formula, space group, functional, result
BaPbW2O8, I-4m2, r2SCAN, unit cell volume 439.7 Å³; number of formula units Z 2
rhombohedral YAg, R3̄m, PET-OMAD-S (machine-learned potential), "unit cell volume (hexagonal axes, Z = 3) 137.7 Å³; volume per atom 22.96 Å³"
orthorhombic Ti₂MoGe₂Si₄, C222, PBEsol, unit cell volume 254.0 Å³; number of formula units Z 2
Pb2Hg3Te5, I-4m2, PBEsol, unit cell volume 779.9 Å³; number of atoms in the cell 20
zinc blende gallium phosphide, F4̄3m, MACE-MPA-0 (machine-learned potential), unit cell volume (8 atoms) 167.1 Å³; volume per atom 20.88 Å³
monoclinic SnPb₂SiO₈, P2, PBEsol, unit cell volume 140.1 Å³; number of atoms in the cell 12; volume per atom 11.67 Å³
B2NSb, P3m1, PET-OMat-S (machine-learned potential), unit cell volume (4 atoms) 48.07 Å³
trigonal PdAgB₂F₈, P3̄m1, PBEsol, unit cell volume 170.5 Å³; number of atoms in the cell 12; volume per atom 14.21 Å³